[r²SCAN] Sc5Ni4Ge4Si2 (space group Immm): electrons per atom (filled shells, Sc 3d) = 1.9, band centre from the Fermi level (filled shells, Sc 3d) = -2.17 eV, electrons per atom (filled shells, Ni 3d) = 8.9, band centre from the Fermi level (filled shells, Ni 3d) = -2.17 eV, electrons per atom (filled shells, Ge 4s) = 1.4, band centre from the Fermi level (filled shells, Ge 4s) = -9.26 eV
[r²SCAN] NaSc3(H2PO3)6(HPO3)2 (space group P-1): electron mass (at 9° from [111]) = 23 m_e